PET-OMat-S (machine-learned potential) gives cubic TaKO₃ a cell volume V (5 atoms) of 65.29 Å³.
PBEsol gives CaY2S3O (Cm) a conventional cell volume (14 atoms) of 310.6 Å³.
LDA predicts that hexagonal ZrO has a volume of the unit cell (6 atoms) of 74.14 Å³ and a volume per atom of 12.36 Å³.
LDA predicts that MgCdSSe (P3m1) has a unit cell volume (4 atoms) of 97.59 Å³ and a volume per atom of 24.40 Å³.
PBEsol gives Mo₆HfP₄ (P6̄m2) a unit cell volume (11 atoms) of 159.3 Å³ and a volume per atom of 14.48 Å³.
r²SCAN predicts that InMgBO₄ (Pnma) has a unit cell volume (Z = 4) of 280.6 Å³.
r2SCAN+rVV10 predicts that CsIrS2 (R-3m) has a cell volume V (hexagonal axes, Z = 3) of 264.2 Å³ and a volume per atom of 22.02 Å³.
r²SCAN gives Na4PaHf3S8 (R-3m) a volume of the conventional unit cell (hexagonal axes, Z = 3) of 968.2 Å³.